Calculated properties

Compound  Symmetry  Method  Result
Ir$_{3}$Re  P6$_{3}$/mmc, no. 194  r2SCAN meta-GGA  unit cell volume (8 atoms) 113.9 Å³
ZnBa$_{2}$N$_{2}$  I4/mmm, no. 139  HSE06 hybrid DFT  unit cell volume 225.0 Å³; number of atoms in the cell 10
Sr3Ag2Zn4Ga6  I4/mmm  r2SCAN meta-GGA  unit cell volume (Z = 2) 620.1 Å³
MnSeF  P3m1, no. 156  r²SCAN+rVV10  unit cell volume 52.35 Å³; number of formula units Z 1
NaClF  I4/mmm, no. 139  GGA-PBEsol  unit cell volume 203.9 Å³; number of formula units Z 4
Al$_{8}$V$_{4}$Dy  I4/mmm, no. 139  GGA-PBE  unit cell volume 432.1 Å³; number of formula units Z 2; volume per atom 16.62 Å³
Ni$_{2}$CoV$_{2}$Si$_{4}$  I4mm, no. 107  MACE-MPA-0 (machine-learned potential)  unit cell volume 245.9 Å³; number of formula units Z 2; volume per atom 13.66 Å³
NbCrB2  Amm2  OFR2  unit cell volume 78.52 Å³; number of formula units Z 2
AgSn2  Fm-3m  HISS  unit cell volume 304.3 Å³; number of formula units Z 4; volume per atom 25.36 Å³
HfZr$_{3}$O$_{8}$  R$\bar{3}$m, no. 166  GGA-PBEsol  unit cell volume (hexagonal axes) 387.6 Å³; number of formula units Z 3; volume per atom 10.77 Å³
YScZn2  Fm-3m  PET-OMat-S (machine-learned potential)  unit cell volume 335.6 Å³; number of formula units Z 4
HgRbF$_{2}$  P$\bar{1}$, no. 2  HSEsol  unit cell volume (Z = 4) 348.5 Å³
Zr$_{2}$Si  R$\bar{3}$m, no. 166  DFT-LDA  unit cell volume (hexagonal axes, 9 atoms) 184.1 Å³
Ni$_{3}$PtCr  C2/m, no. 12  r²SCAN+rVV10  unit cell volume (20 atoms) 229.6 Å³
LiScSi2O6  P21/c  r2SCAN meta-GGA  unit cell volume 440.4 Å³; number of atoms in the cell 40
Pd$_{9}$TaCdMg  I4/mmm, no. 139  GGA-PBEsol  unit cell volume (Z = 4) 726.7 Å³; volume per atom 15.14 Å³